Calculated properties

divanadium pentoxide (V<sub>2</sub>O<sub>5</sub>) (C2) / r²SCAN+rVV10 / net magnetic moment μ: 0.00 Bohr magnetons per atom